First-principles data

HSE06 run on Na2Rh2GeSe6 [C2/m, #12] finished: calculated smallest valence-to-conduction band separation at the same k-point = 1.98 eV, calculated SOC-corrected band gap = 1.81 eV
r2SCAN+U+rVV10 run on Rb3LiMn2Br8 [P-3m1] finished: calculated smallest valence-to-conduction band separation at the same k-point = 4.16 eV
HSE06 run on C22H18N4O6 [P-1, #2] finished: calculated smallest valence-to-conduction band separation at the same k-point = 3.13 eV, calculated SOC-corrected band gap = 2.87 eV
r2SCAN+U run on Na9FeMo6O24 [R-3] finished: calculated smallest valence-to-conduction band separation at the same k-point = 3.27 eV
HSE06 run on HfTiNi2Sn2 [Pm] finished: calculated smallest valence-to-conduction band separation at the same k-point = 0.53 eV, calculated SOC-corrected band gap = 0.51 eV, calculated lowest direct energy gap with spin–orbit effects = 0.51 eV
r2SCANh run on K2EuSiSe5 [P21/c, #14] finished: calculated smallest valence-to-conduction band separation at the same k-point = 1.48 eV [experiment: band gap 2.0 eV (monoclinic)]
HSE06, corrected for spin-orbit coupling run on stibnite (Sb2S3) finished: calculated smallest valence-to-conduction band separation at the same k-point = 2.01 eV [experiment: smallest direct gap 1.72 eV (single crystal, optical absorption)]
HSE06 run on K3Ce3PaS8 [R-3m] finished: calculated smallest valence-to-conduction band separation at the same k-point = 1.75 eV
HSE06 run on C16H14O2 [P21212, #18] finished: calculated smallest valence-to-conduction band separation at the same k-point = 4.24 eV, calculated SOC-corrected band gap = 4.24 eV
HSE06 run on K4Cd2PbSn [Amm2, #38] finished: calculated smallest valence-to-conduction band separation at the same k-point = 0.52 eV, calculated SOC-corrected band gap = 0.27 eV, calculated lowest direct energy gap with spin–orbit effects = 0.53 eV
HSE06 run on NaAg2CeCl8 [P2/m, #10] finished: calculated smallest valence-to-conduction band separation at the same k-point = 0.47 eV
r2SCAN run on Na3NiRh3S8 [R-3m, #166] finished: calculated smallest valence-to-conduction band separation at the same k-point = 0.56 eV
HSE06 run on K2NaCaBr5 [Cmc21] finished: calculated smallest valence-to-conduction band separation at the same k-point = 5.44 eV, calculated SOC-corrected band gap = 5.29 eV, calculated lowest direct energy gap with spin–orbit effects = 5.29 eV
HSE06 run on KNpO2(NO3)3 [C2/c, #15] finished: calculated smallest valence-to-conduction band separation at the same k-point = 3.61 eV
HSE06 run on Ga2SeS2 [I41md] finished: calculated smallest valence-to-conduction band separation at the same k-point = 3.51 eV, calculated SOC-corrected band gap = 3.46 eV
HSE06 run on K3AcPu2S6 [C2/m] finished: calculated smallest valence-to-conduction band separation at the same k-point = 2.54 eV
HSE06 run on K3LaTe2O9 [P63/mmc] finished: calculated smallest valence-to-conduction band separation at the same k-point = 4.75 eV, calculated SOC-corrected band gap = 4.76 eV, calculated lowest direct energy gap with spin–orbit effects = 4.76 eV
HSE06 run on Bi2Si3O9 [P63/m, #176] finished: calculated smallest valence-to-conduction band separation at the same k-point = 5.09 eV
r2SCAN+rVV10 run on Na3RaAs2 [Immm, #71] finished: calculated smallest valence-to-conduction band separation at the same k-point = 1.12 eV, calculated SOC-corrected band gap = 1.04 eV
r2SCAN+rVV10 run on TiOS [I4/m, #87] finished: calculated smallest valence-to-conduction band separation at the same k-point = 1.12 eV
HSE06 run on MgMnP2O7 [P-1, #2] finished: calculated smallest valence-to-conduction band separation at the same k-point = 5.25 eV
r2SCAN+rVV10 run on struvite (NH4MgPO4·6H2O) finished: calculated smallest valence-to-conduction band separation at the same k-point = 5.46 eV
r2SCAN0 run on monoclinic Y2MoO6 finished: calculated smallest valence-to-conduction band separation at the same k-point = 4.61 eV, density ρ = 5.43 g/cm^3, energy relative to competing phases = -45 meV per atom
HSE06 run on Rb2Bi2PaS6 [C2/m] finished: calculated smallest valence-to-conduction band separation at the same k-point = 2.12 eV
HSE06 run on C12H12CuN4O4 [C2/c, #15] finished: calculated smallest valence-to-conduction band separation at the same k-point = 3.09 eV
r2SCAN+U run on ZnV2O4 [P1, #1] finished: calculated smallest valence-to-conduction band separation at the same k-point = 1.15 eV
HSE06 run on Cs3ThU2O9 [P3m1, #156] finished: calculated smallest valence-to-conduction band separation at the same k-point = 3.04 eV
r2SCAN+rVV10 run on Rb4HBr2Cl [P2/m] finished: calculated smallest valence-to-conduction band separation at the same k-point = 4.20 eV
HSE06 run on CuHgPO4 [C2/m, #12] finished: calculated smallest valence-to-conduction band separation at the same k-point = 3.80 eV, calculated SOC-corrected band gap = 3.77 eV
BLYP run on cubic diamond (C) finished: calculated smallest valence-to-conduction band separation at the same k-point = 5.66 eV [experiment: smallest direct gap 7.3 eV (diamond, 298 K)]
HSE06 run on CsNaSiAs2 [Cmme] finished: calculated smallest valence-to-conduction band separation at the same k-point = 2.10 eV, calculated SOC-corrected band gap = 1.44 eV
HSE06 run on CdGaAlS4 [I-4, #82] finished: calculated smallest valence-to-conduction band separation at the same k-point = 3.54 eV, density ρ = 3.48 g/cm^3, energy relative to competing phases = 0 meV per atom